Simulation summary

Q: What does r²SCAN+U give for Ba3Nb2VO9 (space group P-3m1, no. 164)?
A: The m*_DOS (electrons) is 2.1 m_0, the Nc at 300 K is 7.6e+19 cm^-3, the energy separation to the next conduction band of the same spin is 0.12 eV, the valence-band hole effective mass is 2.2 m_0, the valence band DOS mass is 5.2 m_0 and the effective density of states in the valence band at 300 K is 3e+20 cm^-3.

Task: estimate the r²SCAN+U result for NiCoCm2O6 (space group R-3, no. 148).
Answer: average electron effective mass 1.30 m_0

Task: estimate the DFT (r2SCAN) result for Sr8In2P (space group C2/m, no. 12).
Answer: plasma energy ħω_p 1.73 eV, root-mean-square Fermi velocity 2.87 ×10⁵ m/s, product of electrical resistivity ρ and carrier mean free path λ 57.2 ×10⁻¹⁶ Ω m², lowest plasma frequency ωp 0.83 eV, maximum plasma frequency 2.59 eV and ρ0λ along the best axis 30.7 ×10⁻¹⁶ Ω m²

Q: What does r²SCAN shifted to the HSE06 gap give for NbTcO4 (space group I41md, no. 109)?
A: The n(E ⊥ c) at 589 nm is 3.96 and the nc(589 nm) is 3.60.

Task: estimate the DFT (LDA) result for a neutral O vacancy (V_O) (site 1 of 3) in SrIrZnO5 (space group C2/c, no. 15) (supercell of 32 atoms).
Answer: density of electronic states g(E) within roughly 0.4 eV on either side of the Fermi level 0.593 states/eV per atom, total spin moment ms of the cell 0.005 μB and maximum local spin moment 0.001 μB

Task: estimate the r²SCAN shifted to the HSE06 gap result for TaAsO4 (space group P-1).
Answer: absorption threshold for vertical transitions at α = 1 μm⁻¹ 4.16 eV, theoretical absorption threshold measured from the band-gap energy 0.22 eV, absorption threshold for vertical transitions at α = 10 μm⁻¹ 4.47 eV, direct optical absorption coefficient α at λ = 589 nm 0.00 per μm and theoretical maximum power conversion efficiency of a 0.5 μm thick solar cell from direct absorption 0.0 %

Task: estimate the DFT (r2SCAN) result for SnSi7 (space group Amm2) (+1.5% uniaxial strain along [001]).
Answer: frequency of the lowest Γ-point optical mode (negative values denote imaginary frequencies) 68.16 cm⁻¹, Tr(κL)/3 at 300 K 49.80 W/(m K) and average lattice thermal conductivity of the isotopically pure crystal at 300 K 55.31 W/(m K)

Q: What does DFT (r2SCAN) give for RbGa3 (space group I-4m2, no. 119)?
A: The Fröhlich α (electrons) is 0.139, the Eb (electron polaron) is 1.9 meV, the e⁻ polaron eff. mass is 0.94 m_0 and the mean polar LO phonon energy is 13 meV.

Q: What does SevenNet-l3i5 (machine-learned potential) give for ZrV6MnFe (space group Cm, no. 8)?
A: The formation energy from the elements is -0.1 eV per atom.

Q: What does hybrid DFT (HSE06) give for La3SnO3 (space group C2/m, no. 12)?
A: The magnitude of the largest Sn magnetic moment within atomic spheres is 0.12 μB.

Q: What does mBEEF give for AcCuTeO6 (space group P312)?
A: The maximum local spin moment is 0.991 μB.

Q: What does DFT (r2SCAN) give for Ni2Zn3Si (space group Fd-3m, no. 227)?
A: The average volume per atom is 12 A^3/atom.

Task: estimate the DFT-PBEsol result for BaZnTe2O7 (space group Ama2, no. 40) (under biaxial strain of -1% in the (001) plane).
Answer: frequency of the lowest Γ-point optical mode (negative values denote imaginary frequencies) 52.07 cm⁻¹

Q: What does r²SCAN+rVV10 give for a-Sb59Te23Se18 (remark: a learned potential made the glass)?
A: The mass per unit volume is 5.86 g/cm³.

Q: What does DFT (r2SCAN) give for the Be2GeSiAs4(001) surface (space group I-4, no. 82) (terminated by a half layer of As over BeGe, from the bulk band edges)?
A: The VBM depth below vacuum is 5.4 eV.

Q: What does PET-OMAD-S (machine-learned potential) give for Ti2Si (space group Immm, no. 71) (remark: doubtful: it relaxed to a cell whose proportions differ from the given one's by over 8%)?
A: The average volume per atom is 15 A^3/atom.

Q: What does r²SCAN+U give for Sr2CrWO6 (space group I4/mmm)?
A: The average volume per atom is 12 A^3/atom.

Task: estimate the PBE0 result for the B-N pair (B_Si–N_O) in disilicon dinitride oxide (space group Cmc21, no. 36).
Answer: Eb for B_Si⁺ + N_O⁺ ⇌ (B_Si–N_O)²⁺ (isolated defects minus complex) 1.86 eV, Eb for B_Si⁰ + N_O⁺ ⇌ (B_Si–N_O)⁺ (isolated defects minus complex) 1.71 eV, Eb for B_Si⁰ + N_O⁰ ⇌ (B_Si–N_O)⁰ (isolated defects minus complex) 1.11 eV, Eb for B_Si⁻ + N_O⁰ ⇌ (B_Si–N_O)⁻ (isolated defects minus complex) 0.34 eV and Eb for B_Si⁻ + N_O⁻ ⇌ (B_Si–N_O)²⁻ (isolated defects minus complex) -1.28 eV

Task: estimate the hybrid DFT (HSE06) result for zinc oxysulfate (space group Cmcm, no. 63).
Answer: theoretical bandgap energy 5.6 eV

Q: What does hybrid DFT (HSE06) give for bismuth indate (space group R3c, no. 161)?
A: The theoretical Eg (direct) is 4.43 eV, the bandgap calculated with spin–orbit coupling (SOC) is 3.81 eV and the theoretical spin-orbit-corrected direct band-gap energy is 3.99 eV.

Task: estimate the DFT (r2SCAN) result for K3Sc2US6 (space group C2/m, no. 12).
Answer: U spin moment magnitude (with SOC) 2.33 μB

Q: What does DFT (r2SCAN) give for Sr4RhO6 (space group R-3c, no. 167)?
A: The energy separation between the spin-up and spin-down valence band maxima is 0.19 eV and the energy separation between the spin-up and spin-down conduction band minima is 2.21 eV.

Q: What does r²SCAN+rVV10 give for Cmcm YGe3(010) on P4/mmm TiAl(110)?
A: The W_sep is 3.51 J/m^2, the shortest nearest-neighbor distance across the interface is 2.68 Å and the contact potential Vc is 0.81 eV.

Q: What does r²SCAN+rVV10 give for K4YNp3S8 (space group R-3m, no. 166)?
A: The effective density of states in the valence band at 300 K is 7e+19 cm^-3, the splitting between the top valence band and the next same-spin band is 0.00 eV and the energy offset to the valence-band maximum of the other spin channel is 2.21 eV.